Simulation summary

We ran r2SCAN with HSE06 band edges on Hg_Ga in silver mercury gallium sulfide (AgHg₂GaS₄) (I4̄2m, #121) (in the growth that favours it most) and found that its formation energy in the +1 charge state with the Fermi level at the valence band maximum is 0.73 eV and its formation energy in the -1 charge state with the Fermi level at the valence band maximum is 1.45 eV.
We ran DFT-HSE06 on Cs4AgI3 (Cmmm) and found that its calculated lowest direct bandgap is 2.68 eV, its calculated band gap with SOC is 2.66 eV and its calculated spin-orbit-corrected direct band-gap energy is 2.68 eV.
We ran DFT-r2SCAN on erbium magnesium germanide (Er₂MgGe₂) (P4/mbm, #127) and found that its B_0 is 82 GPa.
When SrBeO₄H₄ (I4₁/acd, #142) is calculated with DFT-r2SCAN, the E_form is -1.91 eV/atom.
We ran r2SCAN + spin-orbit coupling on YHI2 (R3m) and found that its r²SCAN energy gap with spin-orbit interaction is 3.01 eV.
When a dilute Ta solute on Ti's site in rock-salt TiN (Fm-3m) is calculated with DFT-r2SCAN (remark: with a chemical potential of -2.86 eV for the replaced atom), the solution enthalpy referenced to the pure solute element is -1.21 eV.
We ran DFT-r2SCAN on NbZnLaBaO₆ (P1, #1) (remark: signs depend on the cell's orientation) and found that its electronic contribution to the electro-optic coefficient r33 is -0.53 pm/V, its electronic contribution to the electro-optic coefficient r62 is 0.52 pm/V, its electronic contribution to the electro-optic coefficient r61 is -0.23 pm/V, its electronic contribution to the electro-optic coefficient r51 is 0.31 pm/V, its electronic contribution to the electro-optic coefficient r22 is 0.54 pm/V and its electronic contribution to the electro-optic coefficient r43 is -0.28 pm/V.
We ran DFT-r2SCAN on cesium silver iodide (Cs₃AgI₂) (P3̄m1, #164) and found that its B_0 is 11 GPa.